{"formula": "tetragonal CoPtSi4 (cobalt platinum silicide)", "sg": "P4/mmm", "case": "external pressure of 9 GPa", "xc": "DFT-PBEsol", "ρ_ab (phonon-limited, 300 K) [μΩ-cm]": 11.88, "ρ_ph(300 K) along c [μΩ-cm]": 16.06, "electron-phonon coupling strength λ": 0.326, "electron mean free path at 300 K [nm]": 13.31}
{"formula": "trigonal Pt-Pd compound PtPd2", "sg": "P-3m1", "xc": "DFT-PBEsol", "ρ_ab (phonon-limited, 300 K) [μΩ-cm]": 8.713, "ρ_ph(300 K) along c [μΩ-cm]": 8.705, "electron-phonon coupling strength λ": 0.355, "electron mean free path at 300 K [nm]": 6.928}
{"formula": "trigonal Nb2ZrTiN4 (niobium zirconium titanium nitride)", "sg": "P3m1", "case": "using the Hf2ZrTiN4 cell parameters", "xc": "DFT-PBEsol", "ρ_ab (phonon-limited, 300 K) [μΩ-cm]": 65.13, "ρ_ph(300 K) along c [μΩ-cm]": 31.10, "electron-phonon coupling strength λ": 0.326, "electron mean free path at 300 K [nm]": 5.445}
{"formula": "hexagonal molybdenum phosphide", "xc": "DFT-PBEsol", "ρ_ab (phonon-limited, 300 K) [μΩ-cm]": 11.41, "ρ_ph(300 K) along c [μΩ-cm]": 8.332, "electron-phonon coupling strength λ": 0.268, "electron mean free path at 300 K [nm]": 11.23}
{"formula": "tetragonal Zr4C3N", "sg": "P4/mmm", "xc": "DFT-r2SCAN", "ρ_ab (phonon-limited, 300 K) [μΩ-cm]": 16.90, "ρ_ph(300 K) along c [μΩ-cm]": 22.64, "electron-phonon coupling strength λ": 0.387, "electron mean free path at 300 K [nm]": 10.64}